Simulation summary

K2Po5 (C2/m) was studied in r²SCAN+rVV10, where its permittivity at 633 nm (ε1) equals 6.4 and its permittivity at 633 nm (ε2) equals 16.
Co(OH)2 (C2/m) was studied in r²SCAN+U+rVV10, where its mean Bader charge (Co) equals 1.43 e, its mean Bader charge (O) equals -1.29 e and its mean Bader charge (H) equals 0.57 e.
trigonal Bi$_5$Ge$_3$O$_{30}$Pd$_2$Sb$_5$ (P312) was studied in r²SCAN+rVV10, where its volume equals 12.8 Å³/atom.
Within r²SCAN, AgAsF6 (R-3) is found to have a strongest Raman line of 657 cm-1, a strongest Raman line percent of area of 69, a strongest Raman line efficiency of 230 ×10⁻⁹ per cm per sr, a total Raman efficiency of 320 ×10⁻⁹ per cm per sr and a mean electronic permittivity of 2.23.
tetragonal AlCu$_2$S$_4$Sr (I$\bar{4}$2m) was studied in r²SCAN, where its plasma frequency equals 1.55 eV, its rms Fermi velocity equals 2.28 ×10⁵ m/s, its resistivity times mean free path equals 49.7 ×10⁻¹⁶ Ω m², its lowest plasma frequency equals 0.57 eV, its highest plasma frequency equals 1.85 eV and its resistivity times mean free path along best axis equals 34.8 ×10⁻¹⁶ Ω m².
Within r²SCAN, Ga$_\text{Zn}$ (site 5 of 6) in rhombohedral MgTe$_7$Zn$_6$ (R3m) (1 of 18 replaced) (remark: doubtful) is found to have a substitution energy of 1.35 eV.
Within r²SCAN+rVV10 with HSE06 band edges, the orthorhombic copper antimony disulfide (001)/tetragonal Sr$_2$ZnN$_2$(001) interface is found to have a valence offset (film less substrate) of -0.57 eV and a conduction offset (film less substrate) of -0.55 eV.
Within r²SCAN+U, BiNi2BP2O10 (P21/m) (at 300 K) is found to have a median free path (heat carriers) of 33 nm, a median speed (heat carriers) of 3.0 km/s and a median lifetime (heat carriers) of 11 ps.
Within the Boltzmann equation for a metal (on r²SCAN's electron-phonon coupling, with PBEsol's spin-orbit correction), orthorhombic B$_2$Ir$_2$La (Fddd) (spin-orbit: if heavy) is found to have a phonon-limited resistivity at 300 K of 55.97 μΩ cm, a phonon-limited resistivity at 300 K along the best direction in r2SCAN, with any correction for spin-orbit coupling of 35.38 μΩ cm, a ratio of the highest to the lowest resistivity by direction in r2SCAN, with any correction for spin-orbit coupling of 2.57, a mean free path of electrons at 300 K in r2SCAN, with any correction for spin-orbit coupling of 3.8 nm, a Drude lifetime of the electrons at 300 K in r2SCAN, with any correction for spin-orbit coupling of 7.9 fs and a resistivity at 300 K of a square wire 8 nm wide in r2SCAN, with any correction for spin-orbit coupling of 45.6 μΩ cm.
triclinic Al$_3$Na$_4$O$_{24}$P$_6$Ta (P1) was studied in r²SCAN, where its electrons per atom (filled shells, Al 3p) equals 0.8, its band centre from the valence band top (filled shells, Al 3p) equals -5.72 eV, its electrons per atom (filled shells, Ta 5d) equals 2.4, its band centre from the valence band top (filled shells, Ta 5d) equals -5.06 eV, its electrons per atom (filled shells, P 3p) equals 1.1 and its band centre from the valence band top (filled shells, P 3p) equals -5.42 eV.
Within r²SCAN, monoclinic Ag$_2$GeIn$_2$S$_6$ (Cc) (remark: signs depend on the cell's orientation) is found to have a second-harmonic coefficient (d32) of 7.18 pm/V, a second-harmonic coefficient (d11) of 6.02 pm/V, a second-harmonic coefficient (d13) of -5.91 pm/V, a second-harmonic coefficient (d31) of 3.60 pm/V, a second-harmonic coefficient (d33) of -2.07 pm/V and a second-harmonic coefficient (d12) of 1.90 pm/V.
Within r²SCAN+U, rhombohedral Ni$_2$O$_6$SbSc (R3) is found to have an energy above hull of 0.0 meV/atom, a density of 5.81 g/cm³ and a formation energy with spin-orbit coupling of -2.085 eV/atom.
hexagonal CuLa$_2$Si$_3$ (P$\bar{6}$m2) (lattice fixed to that of La$_2$AgSi$_3$) was studied in optB88-vdW (remark: doubtful), where its density of states within about 0.2 eV of the Fermi level equals 0.594 states/eV per atom.
hexagonal Cu$_2$Ga$_3$Sc (P6/mmm) was studied in r²SCAN, where its volume equals 15.3 Å³/atom.
monoclinic CaIr$_2$O$_9$Sr$_3$ (P2$_1$/c) (600 K) was studied in r²SCAN, where its median free path (heat carriers) equals 16 nm, its median speed (heat carriers) equals 2.9 km/s and its median lifetime (heat carriers) equals 4.9 ps.
tetragonal IrRh$_4$Sn$_3$Sr$_2$ (P$\bar{4}$m2) was studied in r²SCAN, where its nearest neighbours (Rh–Ir) equals 2.59 Å, its nearest neighbours (Rh–Sn) equals 2.59 Å and its nearest neighbours (Sr–Rh) equals 3.41 Å.
Within r²SCAN, monoclinic InO$_4$Ru (P2$_1$/c) is found to have an electrons per atom (filled shells, In 5s) of 0.5, a band centre from the valence band top (filled shells, In 5s) of -5.56 eV, an electrons per atom (filled shells, In 5p) of 0.6, a band centre from the valence band top (filled shells, In 5p) of -4.07 eV, an electrons per atom (filled shells, Ru 4d) of 5.5 and a band centre from the valence band top (filled shells, Ru 4d) of -4.20 eV.
the junction between BaSn0.75Zr0.25O3 and strontium stannate on a (001) BaSn0.75Zr0.25O3 substrate was studied in a dielectric-dependent hybrid with spin–orbit coupling (remark: this method failed a lab check: barrier for electrons), where its electron barrier from the first layer into the second equals -0.884 eV.
cubic IrLi$_2$Mg (P$\bar{4}$3m) was studied in r²SCAN, where its bulk modulus equals 66 GPa.
Sc3Ni3Ga (Cmcm) was studied in r²SCAN, where its nearest neighbours (Ni–Ni) equals 2.33 Å, its nearest neighbours (Ni–Ga) equals 2.45 Å and its nearest neighbours (Sc–Ni) equals 2.60 Å.
tetragonal BiGa$_{24}$Nb$_7$ (P4/mmm) was studied in r²SCAN, where its density equals 8.04 g/cm³, its energy above competing phases equals 133 meV/atom, its cohesive energy equals 3.78 eV/atom and its states at Fermi level equals 0.25 per eV per atom.
Within r²SCAN, tetragonal GaNb$_6$Pt (I4/mmm) is found to have a states at the Fermi level of 0.85 per eV per atom.
cubic Al$_4$CdY (F$\bar{4}$3m) was studied in MS2, where its density of states within about 0.2 eV of the Fermi level equals 0.672 states/eV per atom.
Within HSE06 with spin–orbit coupling, hole transport in tetragonal N$_4$WZn$_3$ (I$\bar{4}$2m) is found to have a Seebeck coefficient at 300 K (doping 1e+18 per cm³) of 681 μV/K, a Seebeck coefficient at 300 K (doping 1e+19 per cm³) of 483 μV/K, a Seebeck coefficient at 300 K (doping 1e+20 per cm³) of 287 μV/K and a Seebeck coefficient at 300 K (doping 1e+21 per cm³) of 109 μV/K.
Within r²SCAN+rVV10, triclinic Br$_8$IrPb$_2$ (P$\bar{1}$) is found to have a sizes of spin moments (with spin-orbit coupling, Ir) of 0.03 μB.
Within r²SCAN with spin–orbit coupling, CsSc3F10 (Pmma) is found to have a valence spin splitting of 0.00 meV, a valence spin splitting coefficient α of 0.00 eV Å, a conduction spin splitting of 0.00 meV and a conduction spin splitting coefficient α of 0.00 eV Å.
N$_\text{Te}$ in triclinic In$_2$Se$_3$TeZn (P1) was studied in r²SCAN+rVV10 with HSE06 band edges (remark: further charges may be stable), where its emission width at 300 K (electron capture at charge 0) equals 0.33 eV.
Within r²SCAN+rVV10, the (210) surface of Y3SnC (Pm-3m) is found to have a surface energy of 1.57 J/m2.
Within r²SCAN+rVV10, tetragonal Cl$_4$Cs$_2$I$_2$Ta (I4/mmm) is found to have a magnetisation of 0.038 T.
Within r²SCAN, tetragonal ordered Ni$_3$Ge$_{0.75}$Si$_{0.25}$ (P4/mmm) is found to have a nearest neighbours (Ni–Ni) of 2.44 Å, a nearest neighbours (Ni–Si) of 2.44 Å and a nearest neighbours (Ni–Ge) of 2.49 Å.
Within r²SCAN, In2Ga2N3As (Pmm2) is found to have a lowest optical phonon at the zone centre (negative if imaginary) of 63.38 cm⁻¹.
Within HSE06, monoclinic Cr$_2$Se$_6$Tl$_2$U (C2/m) is found to have a computed band gap of 0.99 eV.